Crystal & Symmetry & System & Theory & Result \\
\hline
LiIn$_3$Bi & I4mm, No. 107 & - & r2SCAN+rVV10 & density 7.50 g/cm³; energy above competing phases 63 meV/atom; cohesive energy 2.54 eV/atom; states at Fermi level 0.39 per eV per atom \\
KBaPt & Cmcm & (010) surface & DFT-PBE & surface energy 0.11 J/m² \\
Rb$_3$(NO$_2$)I$_2$ & C2, No. 5 & - & r2SCAN+rVV10 & magnetic moment 0.00 μB per atom \\
BaCuSi$_2$O$_6$ (Han purple) & I4/mmm, No. 139 & - & DFT-r2SCAN & density 4.22 g/cm³; energy above competing phases 7 meV/atom; cohesive energy 5.92 eV/atom \\